Calculations on tetragonal AgIn$_3$P$_2$Se$_2$ in No. 115 with HSE06 yield a theoretical bandgap energy of 0.9 eV.
Calculations on hexagonal Mg$_{15}$Fe in No. 187 with r2SCAN yield a partial DOS of Fe 3d states at E$_F$ per eV and Fe atom of 1.71.
With r2SCAN, we obtain for monoclinic Hf$_3$Co$_2$ in No. 12 a distance between the nearest hafnium and cobalt atoms of 2.52 Å.
With r2SCAN, we obtain for tetragonal SrZn$_2$Ga$_2$ in No. 139 a real permittivity ε′ at 633 nm of -15 and an imaginary permittivity ε″ at 633 nm of 13.
With r2SCAN, we obtain for tetragonal CoIr$_3$ in No. 123 a real permittivity ε′ at 633 nm of -24 and an imaginary permittivity ε″ at 633 nm of 38.
Calculations on orthorhombic ordered KI$_{0.25}$Br$_{0.75}$ in No. 65 with r²SCAN+rVV10 yield a V$_{zz}$ at the I nucleus of -1.61 ×10²¹ V/m², an electric field gradient asymmetry η at the iodine nucleus of 0.90, an abs(C$_Q$) for I of 26.9 MHz and a position of the highest-frequency peak in the iodine NQR spectrum of 7.22 MHz.
Calculations on LiPd6Al in Fm-3m with r2SCAN yield a D$_{calc}$ of 9.69 g/cm^3, a formation energy with respect to competing phases of 38 meV per atom, an atomization energy per atom of 4.15 eV per atom and a D(E$_F$) of 0.89 per eV per atom.
With r²SCAN+D3(BJ)-ATM, we obtain for a two-dimensional (2D) nanosheet of monoclinic ZrPt$_4$S$_5$Se$_5$ in No. 8 (1-layer-thick film) an energy of cleavage of 0.3 J m-2.
With r²SCAN+U, we obtain for monoclinic Ba$_2$CoInO$_5$ in No. 4 a dE_g/dP of -28.2 meV/GPa, a theoretical volumetric deformation potential of the energy gap of 2.14 eV, a theoretical direct-gap volume deformation potential a$_V$ of 2.17 eV, a d ln M/d ln V of 0.10 and a bulk modulus of 75.7 GPa.
With r2SCAN, we obtain for CaScMg7Sn in P4/nmm a modulus of elasticity in shear of 15 GPa and a Young's modulus of 38 GPa.
Calculations on monoclinic Ag$_5$Au$_6$Zn in No. 12 with r2SCAN yield an interband ε$_2$ averaged over 800–2500 nm of 12.
Calculations on a pair made of F on the O site and Y on the Ge site in hexagonal GeO$_2$ with HSE06 (remark: Y_Ge can rearrange into a lower defect) yield a binding energy (Fermi energy at mid-gap, isolated defects minus complex) of 1.96 eV, a binding energy (Fermi energy at the conduction band edge, isolated defects minus complex) of 0.20 eV and a binding energy (neutral defects, isolated defects minus complex) of 4.90 eV.
Calculations on triclinic Cs$_3$Pb$_2$P$_7$O$_{21}$ in No. 2 with r2SCAN yield a m*$_h$ (3° off [1$\bar{1}$0]) of 7.1 m_0.
With r2SCAN, we obtain for triclinic Ag$_6$Al$_5$ in No. 2 an absorption cross section per unit volume of a small sphere in water from 400 to 700 nm of 13 μm²/μm³ and an absorption cross section per unit volume of a small sphere in water from 700 to 1350 nm of 2.5 μm²/μm³.
Calculations on Nd2USe5 in Pnma, #62 with r²SCAN+rVV10 yield a C44 of 40.9 GPa, a C55 of 35.3 GPa and a C66 of 36.4 GPa.
Calculations on monoclinic HfRhZn$_{11}$ in No. 12 with r2SCAN yield a 450 nm reflectance of 52 %, a 550 nm reflectance of 54 %, a 633 nm reflectance of 56 % and a 650 nm reflectance of 58 %.
Calculations on hexagonal Ga$_2$Sb in No. 194 with rev-vdW-DF2 yield a mean atomic volume of 23 Å³/atom.
With r²SCAN+rVV10 shifted to the HSE06 gap, we obtain for SnICl in Pnma a long-wavelength index of refraction of 2.49, an electronic part of the relative permittivity (ε$_{el}$) of 6.20, a n at 589 nm of 2.69, a Δn(λ → ∞) of 0.251, a Δn at 589 nm of 0.324 and an Abbe coefficient of 9.4.
Calculations on trigonal Ga$_4$Cr$_2$O$_9$ in No. 165 with r²SCAN+U yield a modulus of elasticity in shear of 112 GPa and a Young's modulus of 290 GPa.
Calculations on WPd4Au in Pmmm with HSE12s yield a density of states N(E) averaged over approximately E$_F$ ± 0.4 eV of 0.410 states/eV per atom.
Calculations on MgPSe3 on SnSe2 with r²SCAN+rVV10 yield an interface binding energy of 12.09 meV/Å², an interlayer separation of 3.582 Å and an interface dipole of -0.064 eV.
Calculations on monoclinic MgSe$_2$ in No. 12 with r2SCAN yield a lattice constant a of 7.227 Å, a b-axis length of 4.179 Å, a unit-cell edge length c of 5.487 Å, a D$_{calc}$ of 4.066 g/cm^3, a mean nearest-neighbour (NN) spacing of 2.495 Å and a ⟨d$_{NN}$⟩ for Se of 2.379 Å.
Calculations on orthorhombic NbNiPt in No. 59 ((2,2) superlattice) with r2SCAN yield a density of states N(E) averaged over approximately E$_F$ ± 0.4 eV of 0.658 states/eV per atom.
Calculations on V3Si2 in P4/mbm with r2SCAN yield a formation enthalpy of -0.5 eV per atom.